With phonons alone in r2SCAN, at 300 K, we obtain for Ti4MgN5 (space group No. 71) an electron MFP at 300 K (r²SCAN, incl. SOC correction if any) of 3.8 nm and a resistivity due to electron-phonon scattering at 300 K of 33.75 μΩ cm.

With phonons alone in r2SCAN, at 300 K, we obtain for Rh6TmSi4 (space group No. 187) an electron MFP at 300 K (r²SCAN, incl. SOC correction if any) of 9.4 nm and a resistivity due to electron-phonon scattering at 300 K of 24.17 μΩ cm.

Calculations on Au2CuAsTe4 (space group No. 121) with the Boltzmann equation for a metal (on r2SCAN's electron-phonon coupling, with PBEsol's spin-orbit correction) yield an electron MFP at 300 K (r²SCAN, incl. SOC correction if any) of 2.7 nm, a phonon-limited electrical resistivity at 300 K (r2SCAN, including any spin-orbit correction) of 170.32 μΩ cm, a 300 K resistivity of 8-nm-wide square nanowires from r2SCAN, corrected for spin-orbit interaction where applicable of 199.2 μΩ cm, a Drude scattering time τ at 300 K of 6.27 fs, a ρ_max/ρ_min over directions (r2SCAN, SOC-corrected where applicable) of 1.28 and a r2SCAN electron-phonon resistivity at 300 K in the lowest-resistivity direction, including any SOC correction of 158.02 μΩ cm.

Calculations on V6Mo5Al (space group Immm) with phonons alone in r2SCAN, at 300 K yield an electron MFP at 300 K (r²SCAN, incl. SOC correction if any) of 5.2 nm and a phonon-limited electrical resistivity at 300 K (r2SCAN, including any spin-orbit correction) of 25.19 μΩ cm.